* LiOCN (Cm): DFT-PBE magnetic moment per formula unit 0.00 μB
* V5Al2H3 (R-3m): DFT-r2SCAN magnetic moment per formula unit 0.00 μB
* Pm3Y2S4 (P-3m1): r2SCAN+rVV10 (remark: 4f moments left out) magnetic moment per formula unit 1.11 μB
* Zn5Te4S (Imm2): HSEsol magnetic moment per formula unit 0.00 μB